r2SCAN meta-GGA gives monoclinic Hg$_{5}$Tl$_{2}$Te$_{6}$ (No. 15) a unit cell volume (Z = 4) of 2030 Å³.
rev-vdW-DF2 predicts that monoclinic Pt$_{4}$SSe$_{4}$Te$_{3}$ (No. 6) has a unit cell volume of 257.8 Å³, a number of atoms in the cell of 12 and a volume per atom of 21.48 Å³.
r2SCAN+U predicts that monoclinic OsTiCaNaO$_{6}$ (No. 4) has a unit-cell volume of 222.6 Å³ and a number of formula units Z of 2.
DFT (PBEsol) predicts that PrB6 (Pm-3m) has a unit cell volume of 70.07 Å³ and a number of atoms in the cell of 7.
r2SCAN+U+rVV10 predicts that monoclinic Fe$_{3}$O$_{2}$Br$_{5}$ (No. 12) has a cell volume V of 1102 Å³ and a number of atoms in the cell of 40.
DFT (PBEsol) predicts that cubic perovskite SnPbO$_{3}$ (No. 221) has a cell volume V (Z = 1) of 70.88 Å³ and a volume per atom of 14.18 Å³.
PET-OMat-S (machine-learned potential) gives tetragonal Ga$_{2}$ReMnNd$_{2}$ (No. 115) a cell volume of 131.3 Å³ and a number of formula units Z of 1.
SevenNet-0 (machine-learned potential) predicts that trigonal Ru$_{2}$SrBa$_{3}$O$_{9}$ (No. 164) has a volume of the conventional unit cell of 233.1 Å³ and a number of formula units Z of 1.
DFT (PBEsol) gives orthorhombic Sn$_{3}$PdP$_{4}$ (No. 25) a unit-cell volume (Z = 1) of 193.2 Å³.
r2SCAN meta-GGA predicts that monoclinic Ir$_{2}$Lu$_{5}$Si$_{2}$Te$_{4}$ (No. 6) has a unit cell volume (13 atoms) of 329.3 Å³ and a volume per atom of 25.33 Å³.
rev-vdW-DF2 gives TaW3Se8 (P-6m2) a unit cell volume (12 atoms) of 251.5 Å³.
DFT (PBEsol) gives FeCo2Pt5Ni2 (P2/m) a volume of the conventional unit cell of 130.2 Å³ and a number of formula units Z of 1.